{"formula": "rock-salt VC", "sg": "Fm-3m", "xc": "PBE", "unit cell volume (8 atoms) [Å³]": 71.88}
{"formula": "PtCuSn2", "sg": "Pnnm", "xc": "PBEsol", "volume of the unit cell [Å³]": 152.8, "number of atoms in the cell": 8}
{"formula": "NbWCr2N2", "sg": "P4/nmm", "xc": "r²SCAN", "volume of the conventional unit cell (12 atoms) [Å³]": 130.1}
{"formula": "RaGeF6", "sg": "R-3", "xc": "r²SCAN", "volume of the conventional unit cell (hexagonal axes) [Å³]": 345.8, "number of atoms in the cell": 24}
{"formula": "Ba3V2O8", "sg": "R-3m", "xc": "r²SCAN", "unit cell volume (hexagonal axes, 39 atoms) [Å³]": 620.1}
{"formula": "CaRhN", "sg": "P42/mmc", "xc": "PET-OMAD-S (machine-learned potential)", "volume of the unit cell (Z = 2) [Å³]": 92.59}
{"formula": "KCaH3", "sg": "Pnma", "xc": "r²SCAN", "volume of the conventional unit cell (20 atoms) [Å³]": 350.6}
{"formula": "Fe5Ni2Pt", "sg": "I4/mmm", "xc": "r²SCAN", "unit cell volume [Å³]": 194.6, "number of atoms in the cell": 16, "volume per atom [Å³]": 12.16}
{"formula": "HfSnPtS2Se4", "sg": "Cm", "xc": "r2SCAN+D3(BJ)", "unit cell volume [Å³]": 420.4, "number of formula units Z": 2}
{"formula": "LiInS2", "sg": "P3m1", "xc": "PET-MAD-S 1.6 (machine-learned potential)", "unit cell volume [Å³]": 81.98, "number of atoms in the cell": 4}
{"formula": "Hg2UO4", "sg": "P2/m", "xc": "r2SCAN+D4", "cell volume V [Å³]": 126.1, "number of atoms in the cell": 7, "volume per atom [Å³]": 18.01}
{"formula": "FeCo2Pt4", "sg": "R-3m", "xc": "EAM (force field)", "unit cell volume (hexagonal axes, Z = 3) [Å³]": 276.7}
{"formula": "CaHgSn", "sg": "P63mc", "xc": "r²SCAN", "volume of the unit cell [Å³]": 157.9, "number of atoms in the cell": 6}
{"formula": "Zr3SnO8", "sg": "Immm", "xc": "MACE-MPA-0 (machine-learned potential)", "cell volume [Å³]": 317.0, "number of formula units Z": 2}
{"formula": "Ti2CuAl", "sg": "I4/mmm", "xc": "PET-OMat-S (machine-learned potential)", "conventional cell volume [Å³]": 121.6, "number of formula units Z": 2, "volume per atom [Å³]": 15.20}
{"formula": "FeCoPdNi", "sg": "Pmmm", "xc": "EAM (force field)", "volume of the unit cell [Å³]": 49.25, "number of formula units Z": 1, "volume per atom [Å³]": 12.31}
{"formula": "BaCuGa3", "sg": "Cmcm", "xc": "r²SCAN", "volume of the conventional unit cell [Å³]": 424.6, "number of formula units Z": 4, "volume per atom [Å³]": 21.23}
{"formula": "TiAuZn2", "sg": "F-43m", "xc": "PBEsol", "unit cell volume (16 atoms) [Å³]": 241.2}
{"formula": "Ba3Au2P4", "sg": "C2/m", "xc": "HSE06", "unit cell volume [Å³]": 447.3, "number of formula units Z": 2, "volume per atom [Å³]": 24.85}
{"formula": "SrCdO2", "sg": "P3121", "xc": "r2SCAN+rVV10", "volume of the unit cell [Å³]": 212.1, "number of atoms in the cell": 12}
{"formula": "In2LuAlSe5S", "sg": "P1", "xc": "r2SCAN+SOC", "unit cell volume [Å³]": 241.3, "number of formula units Z": 1}
{"formula": "CdYAl", "sg": "P63/mmc", "xc": "MACE-MPA-0 (machine-learned potential)", "volume of the unit cell [Å³]": 137.5, "number of atoms in the cell": 6}
{"formula": "KGeH3", "sg": "R3m", "xc": "r²SCAN", "unit cell volume (hexagonal axes) [Å³]": 255.9, "number of atoms in the cell": 15}
{"formula": "SrAu2Br8", "sg": "I422", "xc": "r2SCAN+rVV10", "unit cell volume [Å³]": 682.7, "number of atoms in the cell": 22}
{"formula": "Sc4AlCu3", "sg": "Im-3m", "xc": "MACE-MPA-0 (machine-learned potential)", "unit-cell volume [Å³]": 282.7, "number of atoms in the cell": 16, "volume per atom [Å³]": 17.67}
{"formula": "Sc3SbSe2Te4", "sg": "R3m", "xc": "rVV10", "conventional cell volume (hexagonal axes) [Å³]": 888.0, "number of atoms in the cell": 30}
{"formula": "CaZn2N2", "sg": "P-3m1", "xc": "revPBE+D3", "unit-cell volume [Å³]": 60.35, "number of formula units Z": 1, "volume per atom [Å³]": 12.07}
{"formula": "Co8Rh15ZrS32", "sg": "Cm", "xc": "r²SCAN", "unit cell volume (112 atoms) [Å³]": 1913, "volume per atom [Å³]": 17.08}
{"formula": "Na2SnZrTe4", "sg": "P2/m", "xc": "HSE06", "unit-cell volume (Z = 1) [Å³]": 245.3}
{"formula": "KLiMgTe2", "sg": "I-4m2", "xc": "rSCAN", "cell volume V (10 atoms) [Å³]": 312.1}
{"formula": "BaTa2O6", "sg": "P-31m", "xc": "PBEsol", "unit cell volume [Å³]": 138.9, "number of atoms in the cell": 9}
{"formula": "L12 TiAl3", "sg": "Pm-3m", "xc": "MACE-MPA-0 (machine-learned potential)", "cell volume (Z = 1) [Å³]": 62.11}